Computed values

[r2SCAN+rVV10 with HSE06 band edges] GaGeTe on GaS: ΔEc (top layer relative to the bottom layer) = -0.196 eV
[HSE06] C14H23NOSi (space group P-1): calculated smallest valence-to-conduction band separation at the same k-point = 6.77 eV, calculated energy gap including spin-orbit interaction = 6.49 eV
[HSE06] Lu (space group P63/mmc), +3% biaxial strain in the (11-20) plane: near-Fermi-level density of states (DOS, window half-width ≈ 0.2 eV) = 1.617 states/eV per atom, mean Fermi speed = 3.112 10⁵ m/s, energy difference ΔE with respect to the unstrained lattice = 11.25 meV/atom, mean in-plane stress σ∥ (positive = tensile) = 2.051 GPa
[r2SCAN+rVV10] C6H6ClCuNO3 (space group P-1): elastic constant C11 = 35.2 GPa, elastic constant C12 = 18.1 GPa, elastic constant C13 = 20.3 GPa, elastic constant C22 = 85.9 GPa, elastic constant C23 = 57.0 GPa, elastic constant C33 = 54.7 GPa
[r2SCAN] KHf4CN4 (space group R-3m): Hf 5d projected DOS at the Fermi level (states/eV per Hf atom) = 0.16, C 2p projected DOS at the Fermi level (states/eV per C atom) = 0.072, N 2p projected DOS at the Fermi level (states/eV per N atom) = 0.043
[r2SCAN] Ni12Al4C (space group P4/mmm): Ni 3d projected DOS at the Fermi level (states/eV per Ni atom) = 0.70, Al 3p projected DOS at the Fermi level (states/eV per Al atom) = 0.16, C 2p projected DOS at the Fermi level (states/eV per C atom) = 0.45
[HSE06] Sr3Ga3Si2SbO14 (space group P321), Cd_Ga center, sublattice concentration 1/6: lattice parameter a = 8.314 Å, cell length c = 5.155 Å, mean dopant-site bond length (CN = 4) = 2.116 Å, lattice volume change on a per-atom basis = 1.903 %
[r2SCAN] SrCo2GeN (space group Cmcm): magnetic moment = 0.00 μB/atom